First-principles data

At the r2SCAN level, MoNiB2 (space group Amm2) shows a conventional cell volume (8 atoms) of 74.00 Å³. According to r2SCAN+D3(BJ), rhombohedral PdPt₃Se₈ (space group R-3m) has a conventional cell volume (hexagonal axes) of 804.5 Å³, a number of atoms in the cell of 36 and a volume per atom of 22.35 Å³. At the r2SCAN+rVV10 level, orthorhombic BaK₂MgSb₂ (space group Pmc2₁) shows a conventional cell volume (12 atoms) of 424.3 Å³. At the r2SCAN level, AlB2-type B₂Ti shows a conventional cell volume of 25.62 Å³ and a number of atoms in the cell of 3. At the PBE level, Na2Li2Ag2S3 (space group Cmcm) shows a conventional cell volume (36 atoms) of 749.5 Å³. According to PBE, tetragonal ordered W₀.₂₅Mo₀.₇₅ (space group P4/mmm) has a conventional cell volume of 63.36 Å³, a number of atoms in the cell of 4 and a volume per atom of 15.84 Å³. According to LAK, cubic Ga₂InSn (space group Fm-3m) has a conventional cell volume (16 atoms) of 396.4 Å³. According to r2SCAN, NiAuZn6 (space group P4/mmm) has a conventional cell volume (8 atoms) of 109.6 Å³. According to r2SCAN, tetragonal Ga₂Ni₉Sn (space group P4/mmm) has a conventional cell volume of 139.0 Å³, a number of atoms in the cell of 12 and a volume per atom of 11.58 Å³. At the r2SCAN level, trigonal Al₄As₃Ga₂P₃ (space group P3m1) shows a conventional cell volume of 259.6 Å³ and a number of atoms in the cell of 12. According to PBE, tetragonal MnNi₆Pd (space group P4/mmm) has a conventional cell volume of 94.13 Å³ and a number of atoms in the cell of 8. At the r2SCAN+U level, rhombohedral Bi₄FeGa₃O₁₂ (space group R3c) shows a conventional cell volume (hexagonal axes) of 1470 Å³ and a number of atoms in the cell of 120. At the PET-MAD-S 1.6 (machine-learned potential) level, tetragonal Ag₃Y₂ (space group I4/mmm) shows a conventional cell volume of 223.9 Å³ and a number of formula units Z of 2. At the r2SCAN+rVV10 level, TlTeO3F3 (space group R3) shows a conventional cell volume (hexagonal axes, 24 atoms) of 331.2 Å³. According to r2SCAN+U+rVV10, triclinic FeO₆RhS (space group P1) has a conventional cell volume (Z = 4) of 390.2 Å³. According to SevenNet-l3i5 (machine-learned potential), triclinic B₂Cd₃O₁₄P₂Zn₃ (space group P1) has a conventional cell volume of 302.8 Å³, a number of formula units Z of 1 and a volume per atom of 12.62 Å³. According to PBE, baddeleyite-type HfO₂ has a conventional cell volume (Z = 4) of 141.8 Å³. At the PBEsol level, α-quartz GeO₂ (space group P3₁21) shows a conventional cell volume (9 atoms) of 122.6 Å³. At the r2SCAN level, ZrRh4Ir (space group P4/mmm) shows a conventional cell volume of 177.6 Å³ and a number of formula units Z of 2. At the SevenNet-l3i5+D3(BJ) (machine-learned potential) level, C24Cl16N2 (space group P21/c) shows a conventional cell volume of 1488 Å³ and a number of formula units Z of 2. At the r2SCAN level, BaPaOF5 (space group C2) shows a conventional cell volume (48 atoms) of 731.5 Å³. At the LDA level, InAlS3 (space group R3m) shows a conventional cell volume (hexagonal axes, Z = 3) of 315.2 Å³. According to MACE-MPA-0 (machine-learned potential), monoclinic HfO₆SnSr₂ (space group C2/m) has a conventional cell volume (Z = 2) of 275.4 Å³. At the PET-OMat-S (machine-learned potential) level, tetragonal FePtTa₄ (space group P4/mcc) shows a conventional cell volume (Z = 2) of 201.2 Å³. At the optB86b-vdW level, 4H-I₂Pb shows a conventional cell volume of 253.6 Å³ and a number of formula units Z of 2. At the r2SCAN+U level, monoclinic CaCrF₅ (space group P2₁/c) shows a conventional cell volume of 387.8 Å³ and a number of formula units Z of 4. According to SevenNet-0+D3(BJ) (machine-learned potential), monoclinic ordered InSe₀.₇₅S₀.₂₅ (space group Pm) has a conventional cell volume (8 atoms) of 231.7 Å³. At the r2SCAN level, orthorhombic CaO₃Ti (space group Imma) shows a conventional cell volume (Z = 4) of 223.8 Å³. According to LAK, YAl5N6 (space group C2/m) has a conventional cell volume (24 atoms) of 228.2 Å³. At the r2SCAN level, orthorhombic CdO₄PbZn (space group Pmma) shows a conventional cell volume (Z = 2) of 189.6 Å³ and a volume per atom of 13.54 Å³. At the HSE06 level, Sr2RuZnO6 (space group I4/m) shows a conventional cell volume (20 atoms) of 243.8 Å³. At the PBEsol level, tetragonal As₄Cd₂InV (space group I-4) shows a conventional cell volume of 412.7 Å³ and a number of formula units Z of 2.